DFT results

C42H24N16O2 (P-1) / rVV10 / unit cell volume 888.0 Å³ / number of formula units Z 1
LiCrTe2 (P-3m1) / r2SCAN+rVV10 / unit cell volume (Z = 1) 92.28 Å³
NaOH·3H2O (P63) / r2SCAN+rVV10 / unit cell volume 194.9 Å³ / number of atoms in the cell 24
K2TiS3 (Cmcm) / HSE / unit cell volume (24 atoms) 643.9 Å³
Sb2Te3 (R-3m) / PBE+D3(BJ) / unit cell volume (hexagonal axes) 471.0 Å³ / number of atoms in the cell 15 / volume per atom 31.40 Å³
NiAu3 (P4/mmm) / LDA / unit cell volume 59.91 Å³ / number of formula units Z 1
MgSiNSb (P3m1) / RPBE / unit cell volume (Z = 1) 82.78 Å³
Zr6Hg2C5 (R-3m) / r²SCAN / unit cell volume (hexagonal axes) 597.9 Å³ / number of atoms in the cell 39 / volume per atom 15.33 Å³